Compound & Space group & Theory & Remark & Result \\
\hline
Ag1 Bi1 K1 & P6$_{3}$/mmc, No. 194 & DFT (r2SCAN) & - & net magnetic moment per formula unit 0.49 μB \\
Be30 La2 Si3 & P-6, No. 174 & DFT (r2SCAN) & - & net moment per formula unit 0.00 μB \\
Ag3VS4 & I-42m & r²SCANh & - & net moment per formula unit 0.00 μB \\
Ba1 Ir1 Sb1 & I4$_{1}$md, No. 109 & DFT (r2SCAN) & - & net magnetic moment per formula unit 0.00 μB \\
Al1 O8 Ta2 Ti1 & P2, No. 3 & DFT (PBEsol) & another spin order may be lower & magnetic moment 0.99 μB/formula unit \\
antiperovskite Co$_{3}$CuN & - & DFT (PBE) & - & total magnetic moment 4.2 μB/formula unit \\
copper germanate & R3c, No. 161 & DFT (PBEsol) & another spin order may be lower & magnetic moment 1.0 μB per formula unit \\
Te1 Tm8 & P-62m, No. 189 & DFT (r2SCAN) & 4f moments left out & net moment per formula unit 0.00 μB \\
Ti2SnO4 & I41/a & r²SCAN+U+rVV10 & - & total magnetic moment 0.00 μB per formula unit \\
lutetium arsenate & I4$_{1}$/a, No. 88 & DFT (r2SCAN) & - & total spin moment per formula unit 0.00 μB \\
Au8 Mn1 Ni1 Sc2 & I4/mmm, No. 139 & optB86b-vdW+SOC & another spin order may be lower & total magnetic moment per formula unit 3.80 μB \\
Fe1 O3 Sb1 & R3c, No. 161 & hybrid DFT (HSE06) & not the ground state & total spin moment 5.0 μB per formula unit \\